1. PtNiTe2 (P-3m1, no. 164): MACE-MPA-0 (machine-learned potential) conventional cell volume (Z = 1) 82.74 Å³, volume per atom 20.68 Å³
2. ZrICl (C2/m, no. 12): PET-MAD-S 1.6+D3(BJ) (machine-learned potential) conventional cell volume (12 atoms) 322.5 Å³, volume per atom 26.87 Å³
3. KTlAu2Te2 (P-3m1, no. 164): DFT (r2SCAN) conventional cell volume 185.1 Å³, number of formula units Z 1
4. ScCl3 (R-3): PBE0 conventional cell volume (hexagonal axes) 731.8 Å³, number of atoms in the cell 24
5. Pr3Cr4Si6C2 (Cmmm): DFT (PBE) conventional cell volume 469.8 Å³, number of atoms in the cell 30
6. ScAlN2 (P3m1, no. 156): DFT (PBE) conventional cell volume (4 atoms) 50.20 Å³
7. La3YBi4 (Cmmm, no. 65): DFT (PBEsol) conventional cell volume (16 atoms) 544.3 Å³, volume per atom 34.02 Å³
8. Mn2Pd3Ag6 (C2/m, no. 12): DFT (r2SCAN) conventional cell volume (Z = 2) 356.9 Å³, volume per atom 16.22 Å³
9. In3Sn (I4/mmm, no. 139): DFT (r2SCAN) conventional cell volume 212.4 Å³, number of atoms in the cell 8
10. alpha-B6O: optB88-vdW conventional cell volume (hexagonal axes, 42 atoms) 309.5 Å³
11. CrRh4CuAl2 (P4/mmm, no. 123): DFT (PBEsol) conventional cell volume (8 atoms) 104.0 Å³
12. ErGdAl6 (R3m, no. 160): PBE+U conventional cell volume (hexagonal axes) 1408 Å³, number of formula units Z 9
13. KAg5S3 (P-62c, no. 190): DFT (r2SCAN) conventional cell volume (Z = 6) 1225 Å³, volume per atom 22.69 Å³
14. Sc3ZnO (Pm-3m, no. 221): DFT (PBEsol) conventional cell volume (Z = 1) 80.15 Å³
15. PbHgSe2 (P-6m2, no. 187): DFT (LDA) conventional cell volume 255.7 Å³, number of atoms in the cell 8
16. Cu2InBTe3Se (P1, no. 1): DFT (PBEsol) conventional cell volume (Z = 1) 190.8 Å³, volume per atom 23.85 Å³